DFT results

Compound & Symmetry & Method & Energy of formation [eV per atom] \\
\hline
barium metaniobate & Pmma, #51 & r2SCANh & -3.10 \\
GdSeI & Pmmn, #59 & r2SCAN+rVV10 & -1.91 \\
SrCaSe$_2$ & P4/nmm, #129 & r2SCAN+rVV10 & -2.34 \\
BaMgSi & Pnma & r2SCAN & -0.42 \\